Crystal	Functional	Valence offset (film less substrate) [eV]	Conduction offset (film less substrate) [eV]
film of trigonal La2O2S (01-11) on orthorhombic MgSiN2 (100)	r2SCAN+rVV10 with HSE06 band edges	-0.26	-1.77
film of rhombohedral MnTiO3 (0001) on monoclinic ZnSiO3 (100)	r2SCAN+rVV10 with HSE06 band edges	1.58	-0.61